Ge₄SSeTe₂ (R3m) by r2SCAN => minimum optical phonon frequency ω_min at the Γ point (imaginary modes negative) 40.97 cm⁻¹
Cs₃Sb₂Br₆Cl₃ (P3̄m1) by r2SCAN+rVV10 => VB1–VB2 splitting 1.33 eV
Ti₂Ta₄In₃C₃ (C2/c) by r2SCAN => g(EF) 0.30 per eV per atom
η-W₃Co₃N(111) by r2SCAN => surface energy per unit area 2.68 J/m^2
LiHg₂I (Cmcm) by HSE06 => computed E_gap 0.00 eV
a-Hf₀.₄₄Zr₀.₄Y₀.₁₆O₁.₉₂ by r2SCAN+rVV10 (remark: a learned potential made the glass) => harmonic specific heat at 100 K 0.141 J/g·K, harmonic specific heat at 150 K 0.216 J/g·K, harmonic specific heat at 200 K 0.275 J/g·K, harmonic specific heat at 250 K 0.318 J/g·K, harmonic specific heat at room temperature 0.349 J/g·K, harmonic specific heat at 400 K 0.388 J/g·K
K₆WP₄ (P6₃mc) by r2SCAN+rVV10 => computed E_gap 1.15 eV
LiZnAlF6 (P-31c) by r2SCAN => computed E_gap 6.68 eV
YMnCrO₅ (P2₁/c) by r2SCAN+U => Mn magnetic moment 3.24 μB, Cr magnetic moment 1.87 μB
ZnBe2O3 (Cmc21) by r2SCAN+rVV10 => shear modulus 110 GPa, Young's modulus of elasticity 280 GPa
Nb2MoWO10 (P-4m2) by HSE06 => DOS near EF (about ±0.4 eV) 0.220 states/eV per atom
LaNb₇O₁₂ (P2₁/c), electrons by r2SCAN with spin–orbit coupling (remark: The undoped crystal's own electrons and holes change the coefficient by 10 μV/K or more up to 10¹⁹ per cm³ at 600 K and up to 10²⁰ at 900 K, and the second set's often at heavier doping and lower temperature too. Those values hang on the gap, and on giving electrons and holes the same relaxation time. r2SCAN usually makes a gap too narrow. In the DFT code and without spin-orbit coupling, HSE06 gives these bands a gap of 1.21 eV) => Seebeck coefficient α for a doping density of 1e+18/cm³ at room temperature -623 μV K⁻¹, Seebeck coefficient α for a doping density of 1e+19/cm³ at room temperature -425 μV K⁻¹, Seebeck coefficient α for a doping density of 1e+20/cm³ at room temperature -228 μV K⁻¹, Seebeck coefficient α for a doping density of 1e+21/cm³ at room temperature -45 μV K⁻¹
a-Si₀.₇₄Y₀.₁₅Ge₀.₁₁O₁.₉₃ by r2SCAN+rVV10 (remark: a learned potential made the glass; this method failed its lab check; its conductivities tend to be low) => Allen-Feldman thermal conductivity at 600 K 0.902 W/m-K
CuCr₂S₄ (Fd3̄m) by r2SCAN => bare intraband plasma frequency ħω_p 1.71 eV, fraction of incident sunlight absorbed by an opaque specimen 67 %, luminous transmittance of a 10 nm thick film 44 %, ⟨ε2^inter⟩ (800–2500 nm) 7.4
ScNbC2 (R-3m) by HSE06 => computed E_gap 0.00 eV
F-43m TmNiSb(110) on F-43m AlP(110) by r2SCAN+rVV10 => work of separation per unit area 1.51 J/m^2, shortest nearest-neighbour distance across the interface 2.33 Å, interfacial dipole energy -0.93 eV
TlPd(SO₄)₂ (P1̄) by r2SCAN => E_above_hull 17 meV per atom, E_coh 4.08 eV atom⁻¹, mass per unit volume 4.94 g/cc, spin-orbit-corrected formation energy per atom -1.160 eV atom⁻¹
HfZn₃ (Pm3̄m) by MACE-MPA-0 (machine-learned potential) => polycrystalline P-wave velocity 4.737 km s⁻¹, transverse wave speed cT in a polycrystalline solid 2.573 km s⁻¹, θD from the mean sound velocity 335.9 K
C20H12Cl2N4O4 (Cc) by LDA => reciprocal of the direction-averaged inverse hole effective mass 5.798 m_e
Ti₃Ir₂NiIn₂Al, (010) film, ~13 Å thick, indexed on the ordered crystal's axes, outermost In replaced by Mg by GAM => work function φ 3.99 eV
amorphous Hf74Ti26 oxide by r2SCAN+rVV10 (remark: a learned potential made the glass) => dens. 8.19 g/cc
Li₂CN₂ (101) on MgMoO₄ (010) by r2SCAN+rVV10 => work of separation per unit area 0.373 J/m^2, shortest nearest-neighbour distance across the interface 1.91 Å, interfacial dipole energy -0.557 eV
ZrAg₄ (I4/m) by r2SCAN => ρλ along the worst axis 31.9 ×10⁻¹⁶ Ω m²
TlRu(HF2)F4 (P1) by r2SCAN => E_above_hull 22 meV per atom, E_coh 3.70 eV atom⁻¹, mass per unit volume 5.09 g/cc, spin-orbit-corrected formation energy per atom -1.904 eV atom⁻¹